Simulation summary

Tl2SnTeO6 [P-31c, #163]; r2SCAN+rVV10; field gradient Vzz (O): 10.0 ×10²¹ V/m²; field gradient's asymmetry (O): 0.84; quadrupole coupling size (O): 6.21 MHz; highest NQR line (O): 1.68 MHz
CrPdP [P-62m]; r2SCAN; field gradient Vzz (Cr): -1.19 ×10²¹ V/m²; field gradient's asymmetry (Cr): 1; quadrupole coupling size (Cr): 4.31 MHz; highest NQR line (Cr): 2.49 MHz
C15H9Cl2NO3 [P-1]; r2SCAN+rVV10; field gradient Vzz (N): -2.45 ×10²¹ V/m²; field gradient's asymmetry (N): 0.06; quadrupole coupling size (N): 1.21 MHz; highest NQR line (N): 0.928 MHz
Hf3CAs [Cmcm, #63]; r2SCAN; field gradient Vzz (C): -0.53 ×10²¹ V/m²; field gradient's asymmetry (C): 0.06; field gradient Vzz (As): -7.65 ×10²¹ V/m²; field gradient's asymmetry (As): 0.12; quadrupole coupling size (As): 57.5 MHz; highest NQR line (As): 28.8 MHz
Zr4CoC2 [Cmcm]; r2SCAN; field gradient Vzz (Co): -8.21 ×10²¹ V/m²; field gradient's asymmetry (Co): 0.63; quadrupole coupling size (Co): 83.3 MHz; highest NQR line (Co): 17.1 MHz; field gradient Vzz (C): 0.31 ×10²¹ V/m²; field gradient's asymmetry (C): 0.78
YTiRu2 intermetallic [P4/mmm, #123]; r2SCAN; field gradient Vzz (Ru): 2.07 ×10²¹ V/m²; field gradient's asymmetry (Ru): 0.00; quadrupole coupling size (Ru): 23.0 MHz; highest NQR line (Ru): 6.91 MHz
K3NaP2O6F2 [P-3m1, #164]; r2SCAN; field gradient Vzz (Na): -0.47 ×10²¹ V/m²; field gradient's asymmetry (Na): 0.00; quadrupole coupling size (Na): 1.17 MHz; highest NQR line (Na): 0.586 MHz; field gradient Vzz (P): 9.39 ×10²¹ V/m²; field gradient's asymmetry (P): 0.00
Ba2CuMgNi2F14 [P-1, #2]; r2SCAN+U; field gradient Vzz (Mg): -0.93 ×10²¹ V/m²; field gradient's asymmetry (Mg): 0.47; quadrupole coupling size (Mg): 4.47 MHz; highest NQR line (Mg): 1.29 MHz
potassium silver uranium sulfide (K4AgU3S8) [R-3m, #166]; r2SCAN+rVV10; field gradient Vzz (Ag): 2.64 ×10²¹ V/m²; field gradient's asymmetry (Ag): 0.00
VFePt intermetallic [Cmcm, #63]; r2SCAN; field gradient Vzz (V): 1.96 ×10²¹ V/m²; field gradient's asymmetry (V): 0.98; quadrupole coupling size (V): 2.46 MHz; highest NQR line (V): 0.472 MHz; field gradient Vzz (Fe): 0.91 ×10²¹ V/m²; field gradient's asymmetry (Fe): 0.58
vanadium indium germanide (V6InGe) [Pm-3, #200]; r2SCAN; field gradient Vzz (V): -1.70 ×10²¹ V/m²; field gradient's asymmetry (V): 0.73; quadrupole coupling size (V): 2.14 MHz; highest NQR line (V): 0.432 MHz; field gradient Vzz (In): 1.21 ×10²¹ V/m²; field gradient's asymmetry (In): 0.00
FeGe4P4 [P1]; r2SCAN; field gradient Vzz (Fe): 1.67 ×10²¹ V/m²; field gradient's asymmetry (Fe): 0.24
La2Y4Ge3O2 [I4/mmm, #139]; r2SCAN; field gradient Vzz (La): -4.08 ×10²¹ V/m²; field gradient's asymmetry (La): 0.00; quadrupole coupling size (La): 20.3 MHz; highest NQR line (La): 4.36 MHz; field gradient Vzz (Y): -6.53 ×10²¹ V/m²; field gradient's asymmetry (Y): 0.04
NbOF3 [P2_12_12_1, #19]; r2SCAN; field gradient Vzz (Nb): -5.06 ×10²¹ V/m²; field gradient's asymmetry (Nb): 0.94; quadrupole coupling size (Nb): 39.1 MHz; highest NQR line (Nb): 6.03 MHz; field gradient Vzz (O): 1.80 ×10²¹ V/m²; field gradient's asymmetry (O): 0.30
Bi3O4F [C2, #5]; r2SCAN; field gradient Vzz (F): 2.97 ×10²¹ V/m²; field gradient's asymmetry (F): 0.73
LaNi2GeN [Cmcm, #63]; r2SCAN; field gradient Vzz (La): 13.8 ×10²¹ V/m²; field gradient's asymmetry (La): 0.50; quadrupole coupling size (La): 68.9 MHz; highest NQR line (La): 14.4 MHz; field gradient Vzz (Ni): -2.11 ×10²¹ V/m²; field gradient's asymmetry (Ni): 0.12
Ti2MoTc3 intermetallic [P4/mmm, #123]; r2SCAN; field gradient Vzz (Ti): 0.34 ×10²¹ V/m²; field gradient's asymmetry (Ti): 0.00; quadrupole coupling size (Ti): 2.06 MHz; highest NQR line (Ti): 0.441 MHz; field gradient Vzz (Mo): -0.68 ×10²¹ V/m²; field gradient's asymmetry (Mo): 0.00
Pt6Ge2Si [P-62m, #189]; r2SCAN; field gradient Vzz (Ge): 8.04 ×10²¹ V/m²; field gradient's asymmetry (Ge): 0.00; quadrupole coupling size (Ge): 38.1 MHz; highest NQR line (Ge): 6.35 MHz; field gradient's asymmetry (Si): 0.00
YHfCu2Sn2 intermetallic [P-3m1, #164]; r2SCAN; field gradient Vzz (Cu): 1.26 ×10²¹ V/m²; field gradient's asymmetry (Cu): 0.00; quadrupole coupling size (Cu): 6.73 MHz; highest NQR line (Cu): 3.36 MHz; field gradient Vzz (Sn): 2.72 ×10²¹ V/m²; field gradient's asymmetry (Sn): 0.00
Al2S3 [R-3c]; r2SCAN; field gradient Vzz (Al): 0.25 ×10²¹ V/m²; field gradient's asymmetry (Al): 0.00; quadrupole coupling size (Al): 0.878 MHz; highest NQR line (Al): 0.263 MHz; field gradient Vzz (S): -4.32 ×10²¹ V/m²; field gradient's asymmetry (S): 0.50
C16H18N2Zn [P-1, #2]; r2SCAN+rVV10; field gradient Vzz (Zn): -14.5 ×10²¹ V/m²; field gradient's asymmetry (Zn): 0.91; quadrupole coupling size (Zn): 42.9 MHz; highest NQR line (Zn): 11.5 MHz
aluminum tungsten oxide (Al2WO6) [P-31m, #162]; r2SCAN; field gradient Vzz (O): -4.17 ×10²¹ V/m²; field gradient's asymmetry (O): 0.86; quadrupole coupling size (O): 2.58 MHz; highest NQR line (O): 0.698 MHz
Sc2RuZn2 intermetallic [I4/mmm, #139]; r2SCAN; field gradient Vzz (Sc): 0.52 ×10²¹ V/m²; field gradient's asymmetry (Sc): 0.00; quadrupole coupling size (Sc): 2.74 MHz; highest NQR line (Sc): 0.587 MHz; field gradient Vzz (Ru): 9.31 ×10²¹ V/m²; field gradient's asymmetry (Ru): 0.00
YPtGa4 intermetallic [P-1, #2]; r2SCAN; field gradient Vzz (Y): 1.87 ×10²¹ V/m²; field gradient's asymmetry (Y): 0.96
SrCo2SbN [Cmcm]; r2SCAN; field gradient Vzz (Sr): -5.06 ×10²¹ V/m²; field gradient's asymmetry (Sr): 0.18; quadrupole coupling size (Sr): 37.3 MHz; highest NQR line (Sr): 6.21 MHz; field gradient Vzz (Co): 7.46 ×10²¹ V/m²; field gradient's asymmetry (Co): 0.31
LiBaAsF6 [P312, #149]; r2SCAN; field gradient Vzz (F): 6.85 ×10²¹ V/m²; field gradient's asymmetry (F): 0.12
Ti5Fe4Ag intermetallic [P4/mmm, #123]; r2SCAN; field gradient Vzz (Ag): -3.04 ×10²¹ V/m²; field gradient's asymmetry (Ag): 0.00
barium tin arsenide (Ba3SnAs3) [Pnma, #62]; r2SCAN+rVV10; field gradient Vzz (Sn): -9.12 ×10²¹ V/m²; field gradient's asymmetry (Sn): 0.33
fairfieldite (Ca2Mn(PO4)2·2H2O); r2SCAN+U; field gradient Vzz (Ca): 1.74 ×10²¹ V/m²; field gradient's asymmetry (Ca): 0.42; quadrupole coupling size (Ca): 1.71 MHz; highest NQR line (Ca): 0.360 MHz; field gradient Vzz (Mn): -2.57 ×10²¹ V/m²; field gradient's asymmetry (Mn): 0.96
Ca2ZrPd9 intermetallic [P4/mmm, #123]; r2SCAN; field gradient Vzz (Ca): 0.09 ×10²¹ V/m²; field gradient's asymmetry (Ca): 0.00; quadrupole coupling size (Ca): 0.091 MHz; highest NQR line (Ca): 0.019 MHz; field gradient Vzz (Zr): -0.11 ×10²¹ V/m²; field gradient's asymmetry (Zr): 0.00
Sr2Cr2O5N [P4/mmm, #123]; r2SCAN+U; field gradient Vzz (Cr): -5.10 ×10²¹ V/m²; field gradient's asymmetry (Cr): 0.27; quadrupole coupling size (Cr): 18.5 MHz; highest NQR line (Cr): 9.36 MHz; field gradient Vzz (N): -4.52 ×10²¹ V/m²; field gradient's asymmetry (N): 0.30
Y2Pd4AlSn3 intermetallic [P-4m2, #115]; r2SCAN; field gradient Vzz (Y): 2.74 ×10²¹ V/m²; field gradient's asymmetry (Y): 0.62; field gradient Vzz (Al): -1.19 ×10²¹ V/m²; field gradient's asymmetry (Al): 0.00; quadrupole coupling size (Al): 4.22 MHz; highest NQR line (Al): 1.27 MHz